Simulation summary

r2SCAN+U predicts that Sr2CoIrO6 (P-1) has an electrons per atom (filled shells, Co 3d) of 7.1, a band centre from the valence band top (filled shells, Co 3d) of -3.14 eV, an electrons per atom (filled shells, Ir 5d) of 6.1, a band centre from the valence band top (filled shells, Ir 5d) of -5.20 eV, an electrons per atom (filled shells, O 2p) of 5.1 and a band centre from the valence band top (filled shells, O 2p) of -3.08 eV. r²SCAN gives Ni2SnP (Pnma) an electrons per atom (filled shells, Ni 3d) of 8.9, a band centre from the Fermi level (filled shells, Ni 3d) of -2.52 eV, an electrons per atom (filled shells, Sn 5s) of 1.5, a band centre from the Fermi level (filled shells, Sn 5s) of -7.64 eV, an electrons per atom (filled shells, Sn 5p) of 2.7 and a band centre from the Fermi level (filled shells, Sn 5p) of -3.78 eV. r2SCAN+rVV10 predicts that GeSi2As3 (C2/m) has an electrons per atom (filled shells, As 4p) of 3.4 and a band centre from the valence band top (filled shells, As 4p) of -3.28 eV. r²SCAN predicts that Fe15Ge (Cmmm) has an electrons per atom (filled shells, Fe 3d) of 6.8, a band centre from the Fermi level (filled shells, Fe 3d) of -2.36 eV, an electrons per atom (filled shells, Ge 4s) of 1.5, a band centre from the Fermi level (filled shells, Ge 4s) of -9.92 eV, an electrons per atom (filled shells, Ge 4p) of 3.4 and a band centre from the Fermi level (filled shells, Ge 4p) of -4.56 eV. r²SCAN gives RbRuAsO6 (P312) an electrons per atom (filled shells, Rb 4p) of 6.0, a band centre from the valence band top (filled shells, Rb 4p) of -8.97 eV, an electrons per atom (filled shells, Ru 4d) of 5.5, a band centre from the valence band top (filled shells, Ru 4d) of -4.67 eV, an electrons per atom (filled shells, As 4s) of 0.7 and a band centre from the valence band top (filled shells, As 4s) of -9.57 eV. r²SCAN predicts that Zr3Cu4Ge2 (P-62m) has an electrons per atom (filled shells, Ge 4p) of 3.3 and a band centre from the Fermi level (filled shells, Ge 4p) of -3.35 eV. r²SCAN gives CrAsSe (P213) an electrons per atom (filled shells, Se 4p) of 4.4 and a band centre from the valence band top (filled shells, Se 4p) of -3.30 eV. r²SCAN gives sodium cadmium orthophosphate (NaCdPO4) (Pnma) an electrons per atom (filled shells, Cd 4d) of 9.9, a band centre from the valence band top (filled shells, Cd 4d) of -6.00 eV, an electrons per atom (filled shells, P 3p) of 1.1, a band centre from the valence band top (filled shells, P 3p) of -4.73 eV, an electrons per atom (filled shells, O 2p) of 5.1 and a band centre from the valence band top (filled shells, O 2p) of -2.59 eV. r²SCAN predicts that Nb3Si (I-4) has an electrons per atom (filled shells, Nb 4d) of 4.2, a band centre from the Fermi level (filled shells, Nb 4d) of -2.04 eV, an electrons per atom (filled shells, Si 3p) of 2.9 and a band centre from the Fermi level (filled shells, Si 3p) of -3.37 eV. r²SCAN predicts that CsTl2AlF6 (R-3m) has an electrons per atom (filled shells, Cs 5p) of 5.9, a band centre from the valence band top (filled shells, Cs 5p) of -5.76 eV, an electrons per atom (filled shells, Tl 6s) of 1.8, a band centre from the valence band top (filled shells, Tl 6s) of -1.79 eV, an electrons per atom (filled shells, Tl 6p) of 0.5 and a band centre from the valence band top (filled shells, Tl 6p) of -2.59 eV. r²SCAN gives AgAuBi (F-43m) an electrons per atom (filled shells, Ag 4d) of 9.9, a band centre from the Fermi level (filled shells, Ag 4d) of -4.41 eV, an electrons per atom (filled shells, Au 5d) of 9.7, a band centre from the Fermi level (filled shells, Au 5d) of -4.88 eV, an electrons per atom (filled shells, Bi 6s) of 1.9 and a band centre from the Fermi level (filled shells, Bi 6s) of -11.14 eV. r²SCAN gives TaMo3Ga2C2 (P3m1) an electrons per atom (filled shells, Ta 5d) of 3.9, a band centre from the Fermi level (filled shells, Ta 5d) of -3.88 eV, an electrons per atom (filled shells, Mo 4d) of 5.1, a band centre from the Fermi level (filled shells, Mo 4d) of -3.57 eV, an electrons per atom (filled shells, Ga 4s) of 1.1 and a band centre from the Fermi level (filled shells, Ga 4s) of -6.94 eV.